Calculated properties

With DFT (r2SCAN), we obtain for Sr2Au2Sn in Immm, orthorhombic a Bader partial charge averaged over Sr sites of 1.39 e, a Bader partial charge averaged over Au sites of -1.08 e and a Bader partial charge averaged over Sn sites of -0.62 e.

Calculations on Ga vacancy in InGaS3 in Cmc21 (in the growth that favours it most) with r²SCAN+rVV10 with HSE06 band edges (remark: further charges may be stable) yield a formation energy with the Fermi level at midgap of 2.14 eV.

Calculations on Y2ScN3 in P-3m1, trigonal with hybrid DFT (HSE06) yield a mean atomic volume of 13.4 Å^3/atom.

With r²SCAN and r²SCAN+rVV10, we obtain for Ba2YInS5 in Cmc2_1, orthorhombic (remark: signs depend on the cell's orientation) a lattice contribution to the linear electro-optic coefficient r13 of 0.43 pm/V, a lattice contribution to the linear electro-optic coefficient r51 of 0.35 pm/V, a lattice contribution to the linear electro-optic coefficient r23 of -0.63 pm/V, a lattice contribution to the linear electro-optic coefficient r42 of -0.45 pm/V and a lattice contribution to the linear electro-optic coefficient r33 of 0.05 pm/V.